Calculated properties

PBE+SOC predicts that zinc-blende SiGe (space group No. 216) has a volume of the unit cell of 176.9 Å³ and a number of atoms in the cell of 8.
HSE06 predicts that Ca2PH (space group P-3m1) has a cell volume of 96.65 Å³ and a number of atoms in the cell of 4.
r2SCAN predicts that MoN (molybdenum mononitride) (space group No. 194) has a unit cell volume (Z = 4) of 79.89 Å³.
r2SCAN+rVV10 gives KSc24Te27 (space group No. 12) a conventional cell volume of 2762 Å³ and a number of atoms in the cell of 104.
HSE06+D3 predicts that Ba2Sn2TeSe3 (space group No. 7) has a cell volume V of 491.5 Å³ and a number of formula units Z of 2.
PET-OMat-S (machine-learned potential) gives Ge2SSe3 (space group No. 5) a volume of the unit cell of 346.8 Å³ and a number of atoms in the cell of 12.
PBEsol predicts that Ti5InGaC3 (space group No. 160) has a volume of the unit cell (hexagonal axes) of 395.7 Å³ and a number of formula units Z of 3.
PBEsol predicts that Ca2Ag2Zn (space group No. 12) has a conventional cell volume (10 atoms) of 229.8 Å³.
LDA predicts that tetragonal germanium disulfide (space group No. 122) has a cell volume V (12 atoms) of 263.6 Å³.
r2SCAN+rVV10 predicts that PbSn2GeTe4 (space group No. 8) has a unit cell volume of 501.9 Å³ and a number of formula units Z of 2.
HSE06 predicts that Hf2N2S (space group No. 71) has a cell volume V (Z = 2) of 166.1 Å³.
r2SCAN+SOC predicts that RuAuZn2 (space group No. 225) has a cell volume V (Z = 4) of 225.9 Å³.
PET-OMat-S (machine-learned potential) gives Cu2B2S3Se (space group No. 5) a volume of the conventional unit cell of 238.3 Å³, a number of formula units Z of 2 and a volume per atom of 14.89 Å³.
HSE06 gives Ta8NiSi3 (space group No. 89) a cell volume V (12 atoms) of 190.5 Å³.
PBEsol predicts that FeRuPd2Ni4B4 (space group No. 38) has a unit cell volume (24 atoms) of 231.7 Å³.
r2SCAN+rVV10 predicts that cubic perovskite rubidium calcium fluoride has a unit-cell volume (Z = 1) of 86.70 Å³.
PET-MAD-S 1.6 (machine-learned potential) gives BaPdSn2 (space group No. 15) a unit cell volume of 447.7 Å³, a number of formula units Z of 4 and a volume per atom of 27.98 Å³.
r2SCAN predicts that GaO (space group P63mc) has a unit cell volume of 53.21 Å³ and a number of formula units Z of 2.
r2SCAN predicts that Ca3Y2Ge5 (space group Cmcm) has a cell volume V (40 atoms) of 949.2 Å³.
MACE-MPA-0 (machine-learned potential) gives PbSb2O6 (lead metaantimonate) (space group No. 12) a unit cell volume (18 atoms) of 285.2 Å³.
HSE06 predicts that YZrIr2Al (space group No. 22) has a unit cell volume of 395.1 Å³ and a number of formula units Z of 4.
HSE06 predicts that Cs2La2TeSe3 (space group No. 156) has a unit cell volume (8 atoms) of 303.1 Å³.
r2SCAN predicts that Pb2ZnS2Se (space group Cmc21) has a unit cell volume of 694.0 Å³ and a number of formula units Z of 4.
r2SCAN predicts that Ba4Al2Hf2O11 (space group No. 166) has a unit cell volume (hexagonal axes) of 853.3 Å³, a number of atoms in the cell of 57 and a volume per atom of 14.97 Å³.
r2SCAN+rVV10 gives NaLi2NbSe4 (space group No. 2) a conventional cell volume of 347.5 Å³, a number of atoms in the cell of 16 and a volume per atom of 21.72 Å³.
r2SCAN predicts that ScBiSe3 (space group P21/m) has a volume of the conventional unit cell of 283.4 Å³, a number of atoms in the cell of 10 and a volume per atom of 28.34 Å³.
r2SCAN gives Sc2Se3 (scandium(III) selenide) (space group No. 15) a cell volume (Z = 4) of 483.8 Å³.
r2SCAN gives TiFe4Si3 (space group No. 229) a unit-cell volume (16 atoms) of 171.0 Å³.
r2SCAN predicts that Sr6BiO8 (space group No. 225) has a volume of the unit cell of 1076 Å³, a number of atoms in the cell of 60 and a volume per atom of 17.93 Å³.
r2SCAN gives KTaF6 (potassium hexafluorotantalate) (space group No. 225) a cell volume V of 754.0 Å³ and a number of atoms in the cell of 32.
PET-OMat-S (machine-learned potential) gives Ni6Ge2Si (space group No. 189) a unit cell volume (Z = 1) of 105.6 Å³.
r2SCAN predicts that ZrGeO4 (zirconium germanate) (space group No. 141) has a cell volume V of 282.7 Å³, a number of formula units Z of 4 and a volume per atom of 11.78 Å³.